Calculated properties

According to PBEsol+DMFT, NbAu4 in I4/m (-1.6% uniaxial strain along [001]) has a highest long-lived on-site d-electron moment in the paramagnetic (PM) phase of 0.527 μB, a largest instantaneous d-shell moment m_inst of 1.858 μB and a quasiparticle mass enhancement factor m*/mb of 1.276.